DFT results

Compound, Symmetry, Functional, Cell volume [Å³], Number of atoms in the cell
Ag7Ti3C2, P-3m1, r²SCAN, 183.6, 12